When Fe7Ti5O18 [P1] is calculated with derived from the RPA on the spins' coupling (on r²SCAN+U's orbitals), the RPA energy of the ferromagnetic state relative to the most stable antiparallel order is 44 meV per magnetic atom.